DFT results

With r2SCAN with HSE06 band edges, we obtain for a vacant zinc site (VZn) in BaLa2S5Zn (space group I4/mcm) an E(2+/0) - E_VBM of 0.56 eV, an E_CBM - E(2+/0) of 1.78 eV, an E(0/2-) - E_VBM of 0.83 eV and an E_CBM - E(0/2-) of 1.50 eV.
Calculations on interstitial hydrogen (H_i) in Ba3P4Sn2 (space group P21/c) with HSE yield an E(1+/1-) - E_VBM of 1.16 eV and an E_CBM - E(1+/1-) of 0.19 eV.
Calculations on nitrogen at the sulfur position (NS) in zinc-blende beryllium sulfide (space group F-43m) with r2SCAN with HSE06 band edges (remark: further charges may be stable) yield an E(0/1-) - E_VBM of 0.61 eV and an E_CBM - E(0/1-) of 3.48 eV.
Calculations on interstitial hydrogen (H_i) in Cu2Se3Si (space group Cc) with r2SCAN with HSE06 band edges yield an E(1+/1-) - E_VBM of 0.43 eV and an E_CBM - E(1+/1-) of 0.96 eV.
Calculations on the silicon-titanium pair (SiIn–TiIn) in bixbyite indium oxide (space group Ia-3) with r²SCAN yield an E(3+/2+) - E_VBM of -0.35 eV.
Calculations on nitrogen at the oxygen position (NO) in O5SiSrTi (space group C2/c) (site 8f at 0.19 0.43 0.9) with r2SCAN with HSE06 band edges (remark: further charges may be stable) yield an E(3+/2+) - E_VBM of 1.03 eV, an E_CBM - E(3+/2+) of 3.49 eV, an E(2+/1-) - E_VBM of 2.19 eV and an E_CBM - E(2+/1-) of 2.33 eV.
Calculations on a magnesium-on-aluminum antisite defect (MgAl) in Al14Mg3O24 (space group Cm) (site 4b at 0.0 0.25 0.38) with DD-RSH-CAM (remark: further charges may be stable) yield an E(0/1-) - E_VBM of 2.54 eV and an E_CBM - E(0/1-) of 6.04 eV.
With r2SCAN with HSE06 band edges, we obtain for Cl on O's site in K4(H2P2O7)2·H2O (space group C2/c) (site 4e at 0 0.5 0.25) an E(1+/1-) - E_VBM of 4.15 eV and an E_CBM - E(1+/1-) of 2.97 eV.
With r2SCAN+rVV10 with HSE06 band edges, we obtain for a germanium-on-antimony antisite defect (GeSb) in Ba2GeS10Sb4 (space group P42/mbc) (site 8h at 0.13 0.41 0) an E(1+/0) - E_VBM of 0.54 eV, an E_CBM - E(1+/0) of 1.32 eV, an E(0/1-) - E_VBM of 0.56 eV and an E_CBM - E(0/1-) of 1.30 eV.
With HSE, we obtain for As on In's site in amorphous InGaZnO4 (mean over sites) (remark: this method failed its lab check; a learned potential made the glass; often metastable) an E(2+/1+) - E_VBM of 2.58 eV and an E_CBM - E(2+/1+) of 0.11 eV.
With r2SCAN with HSE06 band edges, we obtain for a vacant rubidium site (VRb) in RbH2PO3 (rubidium dihydrogen phosphite) (space group P21/c) (site 4e at 0.4 0.24 0.49) (remark: further charges may be stable) an E(0/1-) - E_VBM of 2.39 eV and an E_CBM - E(0/1-) of 5.71 eV.
With HSE, we obtain for Ba vacancy in Ba2Hf3O8 (space group C2/m) an E(4+/3+) - E_VBM of 0.37 eV, an E_CBM - E(4+/3+) of 5.33 eV, an E(1+/2-) - E_VBM of 1.23 eV and an E_CBM - E(1+/2-) of 4.47 eV.
With DD-RSH-CAM, we obtain for an oxygen interstitial (O_i) in CaSe2O5 (calcium diselenite) (space group Pbca) an E(1-/2-) - E_VBM of 3.27 eV and an E_CBM - E(1-/2-) of 3.32 eV.
With HSE, we obtain for interstitial H in RbZr2(PO4)3 (space group R-3c) an E(1+/1-) - E_VBM of 4.44 eV and an E_CBM - E(1+/1-) of 1.88 eV.
Calculations on neodymium at the barium position (NdBa) in B2BaSe4 (space group Cc) with HSE (remark: 4f levels left out) yield an E(1+/0) - E_VBM of 2.11 eV, an E_CBM - E(1+/0) of 0.82 eV, an E(0/1-) - E_VBM of 2.41 eV and an E_CBM - E(0/1-) of 0.51 eV.
Calculations on a strontium-on-zinc antisite defect (SrZn) in N2Sr2Zn (space group I4/mmm) with r2SCAN with HSE06 band edges yield an E(1+/0) - E_VBM of 0.55 eV and an E_CBM - E(1+/0) of 1.12 eV.
With r2SCAN+rVV10 with HSE06 band edges, we obtain for C on As's site in Ca6Sb2AsP (space group P21/c) an E(1+/0) - E_VBM of 0.18 eV, an E_CBM - E(1+/0) of 1.51 eV, an E(0/1-) - E_VBM of 0.80 eV and an E_CBM - E(0/1-) of 0.89 eV.
Calculations on bromine at the selenium position (BrSe) in olivine-type Ca2Se4Si (site 4c at 0.41 0.25 0.25) with HSE yield an E(1+/0) - E_VBM of 2.41 eV, an E_CBM - E(1+/0) of 1.04 eV, an E(0/1-) - E_VBM of 2.73 eV and an E_CBM - E(0/1-) of 0.72 eV.
With r2SCAN with HSE06 band edges, we obtain for terbium at the magnesium position (TbMg) in Cs4H10Mg3 (space group Cmce) (site 8f at 0 0.12 0.84) (remark: 4f levels left out) an E(1+/0) - E_VBM of 2.99 eV, an E_CBM - E(1+/0) of 1.28 eV, an E(0/1-) - E_VBM of 4.07 eV and an E_CBM - E(0/1-) of 0.20 eV.
With r2SCAN with HSE06 band edges, we obtain for arsenic at the sulfur position (AsS) in AgCu2PS4 (space group I-42m) an E(0/1-) - E_VBM of 1.32 eV and an E_CBM - E(0/1-) of 1.22 eV.
With DD-RSH-CAM, we obtain for lanthanum at the aluminum position (LaAl) in YAG (YAG) (site 16a at 0 0 0) an E(1+/0) - E_VBM of 1.65 eV and an E_CBM - E(1+/0) of 6.50 eV.
Calculations on a silicon-on-aluminum antisite defect (SiAl) in Al2MgN4Si (space group I-42m) with HSE yield an E(1+/0) - E_VBM of 4.40 eV and an E_CBM - E(1+/0) of 0.08 eV.
Calculations on sodium at the gallium position (NaGa) in wurtzite gallium nitride with r2SCAN with HSE06 band edges (remark: further charges may be stable) yield an E(1-/2-) - E_VBM of 1.48 eV and an E_CBM - E(1-/2-) of 1.71 eV.
Calculations on chromium at the zinc position (CrZn) in ordered Cd0.8Zn0.2S (space group R3m) with r2SCAN with HSE06 band edges (remark: further charges may be stable) yield an E(2+/1+) - E_VBM of 0.13 eV, an E_CBM - E(2+/1+) of 2.07 eV, an E(1+/0) - E_VBM of 0.94 eV and an E_CBM - E(1+/0) of 1.26 eV.